When YSc2Mg6 (space group P6/mmm) is calculated with DFT (r2SCAN), the bulk modulus K is 44 GPa.